{"compound": "Li4WO5", "space_group": "P-1, #2", "system": "C dopant on an O site, 2i site at (0.37, 0.18, 0.96), under the growth conditions most favorable for the defect", "method": "r²SCAN with HSE06 band edges", "remark": "further charges may be stable", "formation energy with Fermi level at valence band top (charge +4) [eV]": -6.70, "formation energy with Fermi level at valence band top (charge +3) [eV]": -3.51, "formation energy with Fermi level at valence band top (charge +2) [eV]": -1.47, "formation energy with Fermi level at valence band top (charge +1) [eV]": 1.91, "formation energy with Fermi level at valence band top (charge 0) [eV]": 5.26, "formation energy with Fermi level at valence band top (charge -1) [eV]": 7.45}
{"compound": "Tl2Ag2NpS4", "space_group": "C2/m, #12", "method": "DFT (r2SCAN)", "mean electron mass [m_e]": 3.90}
{"compound": "MgHg2S3", "space_group": "Imm2, #44", "system": "Hg on the Mg site, at the defect's most favorable μ limit", "method": "r²SCAN+rVV10 with HSE06 band edges", "remark": "further charges may be stable", "formation energy with Fermi level in mid gap [eV]": 0.01}
{"compound": "RbMgAgTe2", "space_group": "I-4m2", "system": "(100) surface, 6.7 Å film", "method": "hybrid DFT (HSE06)", "surface electron affinity [eV]": 2.84}
{"compound": "LaAl4", "space_group": "I4/mmm", "system": "(101) surface, ending in La over Al", "method": "DFT (r2SCAN)", "work function [eV]": 2.41}
{"compound": "Zn32O16SeS15", "space_group": "I-4, #82", "method": "r²SCANh", "calculated band gap with spin-orbit coupling [eV]": 2.37, "density [g/cm³]": 4.95, "energy above competing phases [meV/atom]": 73}
{"compound": "AgGaP2Se6", "space_group": "P-31c, #163", "system": "atomically thin sheet, 1L", "method": "r²SCAN+D3(BJ)", "cleavage energy [J/m2]": 0.30}
{"compound": "hexagonal Ti3Sn", "method": "r²SCAN+rVV10", "energy of formation [eV/atom]": -0.36}
{"compound": "Y2ScZr", "space_group": "Amm2, #38", "method": "DFT (r2SCAN)", "density [g/cm³]": 4.58}
{"compound": "ordered CGe0.5Si2.5", "space_group": "Pmm2, #25", "method": "LAK", "remark": "doubtful: it includes the strain energy of another functional's geometry", "energy of formation [eV/atom]": 0.22}
{"compound": "C14H12BClN2O2", "space_group": "C2/m, #12", "method": "r²SCAN+rVV10", "field gradient Vzz (B) [×10²¹ V/m²]": 2.99, "field gradient's asymmetry (B)": 0.34, "quadrupole coupling size (B) [MHz]": 2.93, "highest NQR line (B) [MHz]": 1.49, "field gradient Vzz (O) [×10²¹ V/m²]": 9.45, "field gradient's asymmetry (O)": 0.11}
{"compound": "ordered YIn0.25Ga0.75Al2", "space_group": "I4/mmm, #139", "method": "hybrid DFT (HSE06)", "density of states within about 0.4 eV of the Fermi level [states/eV per atom]": 0.295, "energy of mixing from YGaAl2 and YInAl2 in the P4/mmm structure [meV/atom]": 2.730}